DFT results

crystal & symmetry & method & result \\
\hline
MgNi$_6$As$_4$ & P$\bar{6}$m2 & DFT-r2SCAN & conventional cell volume (Z = 1) 146.5 Å³ \\
ordered Sn$_{0.5}$Ge$_{0.5}$ & P6$_3$mc & MACE-MPA-0 (machine-learned potential) & unit-cell volume (4 atoms) 114.6 Å³ \\
In$_4$PAs$_3$ & Pmm2 & DFT-r2SCAN & unit cell volume 222.1 Å³; number of formula units Z 1; volume per atom 27.76 Å³ \\
In$_3$PSb$_2$ & P3m1 & DFT (LDA) & volume of the conventional unit cell (12 atoms) 367.0 Å³ \\